Cu$_{2}$Pt$_{3}$Co (space group No. 156) / PBEsol / unit cell volume (Z = 1): 79.94 Å³
ZnPSeS$_{2}$ (space group No. 12) / r2SCAN+rVV10 / unit cell volume (Z = 4): 420.4 Å³
Cu$_{2}$ScLaO$_{4}$ (space group No. 164) / PBEsol / unit cell volume: 121.9 Å³ / number of formula units Z: 1
PbFr$_{2}$Cl$_{4}$ (space group No. 139) / PET-MAD-S 1.6 (machine-learned potential) / unit cell volume (14 atoms): 555.4 Å³
lanthanum zinc titanate (La$_{2}$ZnTiO$_{6}$) (space group No. 148) / CHGNet 0.3.0 (machine-learned potential) / unit cell volume (hexagonal axes): 378.2 Å³ / number of formula units Z: 3 / volume per atom: 12.61 Å³
ErTlRb$_{2}$F$_{6}$ (space group No. 14) / r2SCAN / unit cell volume (20 atoms): 409.0 Å³
Ru$_{2}$La$_{3}$Ge$_{3}$ (space group No. 12) / HSE06 / unit cell volume (16 atoms): 378.8 Å³
Cu$_{3}$AsS$_{4}$ (space group No. 26) / PBEsol / unit cell volume (Z = 2): 285.6 Å³
InAgCa$_{6}$ (space group No. 139) / r2SCAN / unit cell volume: 558.2 Å³ / number of atoms in the cell: 16
LiLa2O3H (space group Immm) / PET-OMat-S (machine-learned potential) / unit cell volume: 175.5 Å³ / number of atoms in the cell: 14
WMnLi$_{2}$O$_{6}$ (space group No. 146) / r2SCAN / unit cell volume (hexagonal axes): 303.3 Å³ / number of formula units Z: 3 / volume per atom: 10.11 Å³
ordered In$_{0.2}$Al$_{0.8}$As$_{0.8}$Sb$_{0.2}$ (space group No. 119) / PBEsol / unit cell volume (20 atoms): 502.5 Å³